1. Zn2PbSb (Pm): MACE-MPA-0 (machine-learned potential) (remark: doubtful) unit-cell volume 92.08 Å³, number of formula units Z 1, volume per atom 23.02 Å³
2. Ni3Fe (C2/m): MACE-MPA-0 (machine-learned potential) unit-cell volume (8 atoms) 89.43 Å³, volume per atom 11.18 Å³